First-principles data

Compound & Space group & Method & Result \\
\hline
BiTeCl & P6$_{3}$mc & PBEsol & unit cell volume 196.6 Å³; number of formula units Z 2; volume per atom 32.76 Å³ \\
MoAl & Pmma & PBEsol & unit cell volume 59.84 Å³; number of formula units Z 2 \\
CdAl$_{8}$ & I4/mmm & PBEsol & unit cell volume 303.9 Å³; number of formula units Z 2; volume per atom 16.88 Å³ \\
Li$_{8}$WSe$_{3}$O$_{16}$ & P2 & r2SCAN & unit cell volume 277.9 Å³; number of atoms in the cell 28 \\
Cs$_{2}$TiTeS$_{2}$ & C2/m & r2SCAN & unit cell volume 948.5 Å³; number of formula units Z 4 \\
NaBiTeSe & F-43m & r²SCAN+rVV10 & unit cell volume (64 atoms) 1857 Å³ \\
PbB$_{2}$HfO$_{6}$ & R-3 & HSE06 & unit cell volume (hexagonal axes) 369.4 Å³; number of atoms in the cell 30 \\
SbNS$_{2}$Cl$_{8}$ & P2$_{1}$/c & r²SCAN+rVV10 & unit cell volume 1252 Å³; number of formula units Z 4; volume per atom 26.08 Å³ \\